compound & symmetry & theory & remark & result & observed \\
\hline
rhombohedral MgNiO2 & R-3m & r²SCAN+U & - & largest atomic moment 1.68 μB; magnetisation 0.00 T; lead of parallel spins over the best other order -55 meV per magnetic atom & - \\
monoclinic Mg32PtV7O40 & P2/m & r²SCAN+U & the magnetic order is undecided & largest atomic moment 2.24 μB; magnetisation 0.05 T; lead of parallel spins over the best other order -36 meV per magnetic atom & - \\
MgCr4S8 & F-43m & DFT (r2SCAN) & - & largest atomic moment 2.61 μB; magnetisation 0.48 T; size of the spin polarisation at Fermi level 100 %; lead of parallel spins over the best other order 32 meV per magnetic atom & - \\
orthorhombic Ca3IrO5 & Pnma & DFT (r2SCAN) & - & largest atomic moment 0.47 μB; magnetisation 0.00 T; lead of parallel spins over the best other order -3 meV per magnetic atom & - \\
monoclinic TiTa2AgZnSn2Ge & Cm & DFT (r2SCAN) & the magnetic order is undecided & largest atomic moment 0.33 μB; magnetisation 0.01 T; size of the spin polarisation at Fermi level 6 %; lead of parallel spins over the best other order 1 meV per magnetic atom & - \\
tetragonal ZnMnSe2 & I-42d & DFT (r2SCAN) & - & largest atomic moment 4.25 μB; magnetisation 0.00 T; lead of parallel spins over the best other order -81 meV per magnetic atom & - \\
cubic CuMn2Te4 & Fd-3m & DFT (r2SCAN) & - & largest atomic moment 3.95 μB; magnetisation 0.46 T; size of the spin polarisation at Fermi level 75 %; lead of parallel spins over the best other order 65 meV per magnetic atom & - \\
Mn5Co6Ga & Cmmm & DFT (r2SCAN) & - & largest atomic moment 3.02 μB; magnetisation 1.70 T; size of the spin polarisation at Fermi level 84 %; lead of parallel spins over the best other order 32 meV per magnetic atom & - \\
rhombohedral Ca7B2 & R-3 & DFT (r2SCAN) & the magnetic order is undecided & largest atomic moment 0.03 μB; magnetisation 0.04 T; size of the spin polarisation at Fermi level 7 % & - \\
NiPtGeO5 & P1 & r²SCAN+U & - & largest atomic moment 1.69 μB; magnetisation 0.00 T; lead of parallel spins over the best other order -11 meV per magnetic atom & - \\
monoclinic Ga4V2O9 & C2/m & hybrid DFT (HSE06) & - & largest atomic moment 1.52 μB; magnetisation 0.00 T; lead of parallel spins over the best other order -13 meV per magnetic atom & - \\
triclinic Ag16Hg7RuSi8O32 & P1 & r²SCANh & the magnetic order is undecided & largest atomic moment 1.79 μB; magnetisation 0.05 T & - \\
orthorhombic MgNi2V2O8 & Cmce & DFT (r2SCAN) & - & largest atomic moment 1.61 μB; magnetisation 0.00 T; lead of parallel spins over the best other order -5 meV per magnetic atom & - \\
Mo4CrFe3Si4 & Pm & DFT (r2SCAN) & the magnetic order is undecided & largest atomic moment 2.41 μB; magnetisation 0.00 T; size of the spin polarisation at Fermi level 0.00 %; lead of parallel spins over the best other order -47 meV per magnetic atom & - \\
monoclinic GeIrF8 & Pc & r²SCAN+rVV10 & the magnetic order is undecided & largest atomic moment 0.45 μB; magnetisation 0.10 T; lead of parallel spins over the best other order 0.0 meV per magnetic atom & - \\
spinel Co3S4 & - & DFT (r2SCAN) & - & largest atomic moment 2.02 μB; magnetisation 0.00 T; lead of parallel spins over the best other order -123 meV per magnetic atom & - \\
Pr2Ga2Ge & Immm & DFT (r2SCAN) & 4f moments left out & largest atomic moment 0.13 μB; magnetisation 0.07 T; size of the spin polarisation at Fermi level 3 %; lead of parallel spins over the best other order 23 meV per magnetic atom & - \\
monoclinic FeReF7 & C2/m & r²SCAN+U+rVV10 & - & largest atomic moment 4.05 μB; magnetisation 0.00 T; lead of parallel spins over the best other order -105 meV per magnetic atom & - \\
orthorhombic Ni2FeInMo2O8 & Pmma & r²SCAN+U & - & largest atomic moment 3.75 μB; magnetisation 0.07 T; lead of parallel spins over the best other order -139.7 meV per magnetic atom & - \\
cubic La6YCd & Fm-3m & DFT (r2SCAN) & - & largest atomic moment 0.07 μB; magnetisation 0.02 T; size of the spin polarisation at Fermi level 7 % & - \\
orthorhombic Sr2La2CoFeO8 & Amm2 & hybrid DFT (HSE06) & - & largest atomic moment 3.91 μB; magnetisation 0.00 T; lead of parallel spins over the best other order -11 meV per magnetic atom & - \\
cubic Sr3Tc4O12 & Im-3m & DFT (r2SCAN) & - & largest atomic moment 1.09 μB; magnetisation 0.00 T; size of the spin polarisation at Fermi level 0.00 %; lead of parallel spins over the best other order -263 meV per magnetic atom & - \\
BiCuNi2O6 & Pc & r²SCAN+U+rVV10 & - & largest atomic moment 1.65 μB; magnetisation 0.23 T; lead of parallel spins over the best other order -81 meV per magnetic atom & - \\
monoclinic CaCuZnMnSe4 & Pc & DFT (r2SCAN) & - & largest atomic moment 4.08 μB; magnetisation 0.23 T; size of the spin polarisation at Fermi level 100 %; lead of parallel spins over the best other order 47 meV per magnetic atom & - \\
MnF3 & R-3 & r²SCAN+U & - & largest atomic moment 3.94 μB; magnetisation 0.87 T; lead of parallel spins over the best other order 64 meV per magnetic atom & MnF3 (monoclinic, C2/c): ordered moment = 4 μB (for Mn, neutron diffraction) \\
rhombohedral GdCoO3 & R-3c & DFT (r2SCAN) & - & largest atomic moment 6.85 μB; magnetisation 0.00 T; lead of parallel spins over the best other order -24 meV per magnetic atom & - \\
monoclinic Sr2NbMoO6 & C2/m & r²SCAN+U & - & largest atomic moment 1.63 μB; magnetisation 0.00 T; lead of parallel spins over the best other order -54 meV per magnetic atom & - \\
monoclinic SrCa2In2N4 & Cm & DFT (r2SCAN) & - & largest atomic moment 0.25 μB; magnetisation 0.00 T; size of the spin polarisation at Fermi level 0.00 %; lead of parallel spins over the best other order -38 meV per magnetic atom & - \\
orthorhombic Ti3MoRh & Cmcm & DFT (r2SCAN) & the magnetic order is undecided & largest atomic moment 0.36 μB; magnetisation 0.00 T; size of the spin polarisation at Fermi level 0.00 %; lead of parallel spins over the best other order -4 meV per magnetic atom & - \\
cubic CaCoH3 & Pm-3m & DFT (r2SCAN) & - & largest atomic moment 1.42 μB; magnetisation 0.00 T; lead of parallel spins over the best other order -325 meV per magnetic atom & - \\
orthorhombic Zr4CN & Imma & DFT-PBEsol & the magnetic order is undecided & largest atomic moment 0.02 μB; magnetisation 0.03 T; size of the spin polarisation at Fermi level 12 % & - \\
ZrFeP & Pnma & DFT (r2SCAN) & - & largest atomic moment 2.31 μB; magnetisation 0.00 T; size of the spin polarisation at Fermi level 0.00 %; lead of parallel spins over the best other order -73 meV per magnetic atom & - \\